Computed values

When Mg2CdZnSe4 (space group P-42m) is calculated with r2SCAN, the unit cell volume (8 atoms) is 207.7 Å³.
When ordered CaS0.25Se0.75 (space group Cmmm) is calculated with TM, the unit cell volume (16 atoms) is 400.5 Å³ and the volume per atom is 25.03 Å³.
We ran PBEsol on ZrTiC (space group Imma) and found that its unit cell volume is 359.3 Å³ and its number of formula units Z is 8.
We ran r2SCAN on Ta2AlC (space group P-3m1) and found that its unit cell volume (8 atoms) is 116.2 Å³.
We ran HISS+SOC on Ta2Ti2GeSi (space group P4mm) and found that its unit cell volume is 93.83 Å³ and its number of formula units Z is 1.
When NaAgAl2O4 (space group P-3m1) is calculated with r²SCAN+rVV10, the unit cell volume (Z = 1) is 80.88 Å³ and the volume per atom is 10.11 Å³.
We ran revPBE on layered LiCoO2 and found that its unit cell volume (hexagonal axes) is 102.0 Å³, its number of atoms in the cell is 12 and its volume per atom is 8.501 Å³.
We ran PET-OMat-S (machine-learned potential) on PdAl2 (space group Fm-3m) and found that its unit cell volume (12 atoms) is 209.8 Å³.
We ran r²SCAN+rVV10 on InGeO (space group P42/mcm) and found that its unit cell volume (Z = 24) is 1452 Å³.
We ran r2SCAN on post-perovskite CaTiO3 (space group Cmcm) and found that its unit cell volume (20 atoms) is 219.2 Å³.
We ran r²SCAN+rVV10 on CsPb2I5 (space group I4/mcm) and found that its unit cell volume (Z = 4) is 1290 Å³.
We ran r2SCAN on Mg2Ru2Ge (space group I4/mmm) and found that its unit cell volume (Z = 2) is 156.5 Å³.
When ErZn12 (space group I4/mmm) is calculated with OFR2, the unit cell volume (Z = 2) is 380.1 Å³.
We ran PBEsol on Hf12CoPt3 (space group Fm-3) and found that its unit cell volume is 1196 Å³ and its number of formula units Z is 4.
When LaPb (space group Pm-3m) is calculated with PBEsol, the unit cell volume (2 atoms) is 62.01 Å³ and the volume per atom is 31.01 Å³.
We ran PBEsol on Cu2O (space group Fm-3m) and found that its unit cell volume is 130.2 Å³ and its number of formula units Z is 4.
When TaZrN (space group P4/nmm) is calculated with PBEsol, the unit cell volume (Z = 2) is 86.81 Å³.
When Zr2Ti3N5 (space group C2/m) is calculated with PBEsol, the unit cell volume is 207.3 Å³, the number of formula units Z is 2 and the volume per atom is 10.37 Å³.
When SnIn4Se7 (space group P-3m1) is calculated with rev-vdW-DF2, the unit cell volume is 310.1 Å³ and the number of atoms in the cell is 12.
We ran r2SCAN on 2H-BaNiO3 (space group P6_3/mmc) and found that its unit cell volume is 132.1 Å³ and its number of formula units Z is 2.
When Cs2Cu2F7 (space group C2/m) is calculated with r2SCAN, the unit cell volume is 376.4 Å³, the number of formula units Z is 2 and the volume per atom is 17.11 Å³.
When Cu2CdSnO4 (space group P-3m1) is calculated with r2SCAN, the unit cell volume is 115.4 Å³ and the number of formula units Z is 1.
We ran PET-OMat-S (machine-learned potential) on Au2CdSiS3Se (space group Cm) (remark: doubtful: it relaxed to a cell whose proportions differ from the given one's by over 8%) and found that its unit cell volume (16 atoms) is 399.8 Å³.
We ran SevenNet-l3i5 (machine-learned potential) on InGaS3 (space group C2/m) and found that its unit cell volume is 443.6 Å³ and its number of atoms in the cell is 20.
When CaPtAl (space group P4/nmm) is calculated with AM05, the unit cell volume (Z = 2) is 123.1 Å³.
When Sr2Ag2PAs (space group P-6m2) is calculated with r2SCAN, the unit cell volume is 144.8 Å³ and the number of formula units Z is 1.
When CaAu4Sb2 (space group R-3m) is calculated with r2SCAN, the unit cell volume (hexagonal axes) is 476.7 Å³ and the number of formula units Z is 3.
When TaAgCuAl (space group P4mm) is calculated with PBEsol, the unit cell volume (4 atoms) is 59.76 Å³.
When CsCaPuF6 (space group Imma) is calculated with r²SCAN+U, the unit cell volume (Z = 4) is 847.4 Å³.
We ran PET-MAD-S 1.6 (machine-learned potential) on β-Sn3N4 and found that its unit cell volume (Z = 2) is 234.6 Å³ and its volume per atom is 16.76 Å³.
When Cd2ZnS3 (space group I-4m2) is calculated with PBE, the unit cell volume is 287.9 Å³, the number of formula units Z is 2 and the volume per atom is 23.99 Å³.
We ran PBEsol on hexagonal NiSe (space group P63/mmc) and found that its unit cell volume is 58.91 Å³ and its number of atoms in the cell is 4.